Calculations on orthorhombic MgZr6Rh5 in Immm with r2SCAN meta-GGA yield a computed band gap Eg of 0.00 eV.

With r²SCAN+rVV10, we obtain for monoclinic Sr5MnS6 in C2/m a C46 of 7.7 GPa.